Task: estimate the HSE06+D3 result for CdI2-type S₂Si.
Answer: unit-cell parameter a 3.257 Å, cell parameter along the c axis 5.974 Å, crystal density 2.790 g cm⁻³, average nearest-neighbor distance ⟨dNN⟩ 2.288 Å and average distance d_avg from Si to the 6 nearest atoms 2.288 Å
As measured, S2Si (Ibam) has a density of 2 g/cm³.

Q: What does PBE0 give for rock-salt CHf?
A: The unit-cell parameter a is 4.642 Å.
As measured, it has a = 4.638 Å (fcc).